{"compound": "YBC", "space_group": "Cmcm, no. 63", "method": "r²SCAN, for the best-conducting or the mean polarisation", "remark": "above a zero of ε1 at 2.71 eV that is too damped to count", "lowest plasmon resonance energy (max-conductivity or avg. polarization) [eV]": 17.44}
{"compound": "PbMgF6", "space_group": "R-3", "method": "HSE06", "calculated VBM–CBM gap [eV]": 5.43}